Cs5Cd2Tl11 (space group No. 38) by DFT-r2SCAN => states at Fermi level with spin-orbit coupling 0.21 per eV per atom